Calculated properties

1. InAlO₃ [I4/mcm]: DFT-r2SCAN (remark: doubtful) hole eff. mass (directional harmonic avg.) 2.193 m_e
2. Mg3NiO4 [Pm-3m]: r²SCAN+U+rVV10 calculated smallest direct band-gap energy Eg,dir 4.31 eV
3. L12 La3In [Pm-3m]: r²SCAN+rVV10 mass per unit volume 6.90 g/cc, E_coh per atom 4.23 eV atom⁻¹, electronic DOS g(EF) 1.313 per eV per atom
4. K₂Pb₂O₃ [I2₁3]: r²SCAN+rVV10 mass per unit volume 6.17 g/cc, ΔE vs. competing phases -56 meV atom⁻¹, E_coh per atom 3.82 eV atom⁻¹ [measured: density = 5.98 g/cm³ (cubic)]
5. LiBeIrCu [F4̄3m], (110) facet, thickness t = 5.9 Å: DFT-PBEsol γ_surf 1.6 J m-2
6. K₂Sn₂BiAs [Pmn2₁]: DFT-r2SCAN mass per unit volume 4.72 g/cc, ΔE vs. competing phases 17 meV atom⁻¹, E_coh per atom 2.64 eV atom⁻¹
7. Th₂In [I4/mcm]: r²SCAN, from the Fermi surface average plasma frequency 3.38 eV
8. MgZnO2 [R3m], +1.5% uniaxial strain along [11-20]: DFT-PBEsol polycrystalline longitudinal sound velocity 6.617 km/s, transverse acoustic velocity vT in polycrystalline form 3.142 km/s, Debye temperature from elastic constants 461.4 K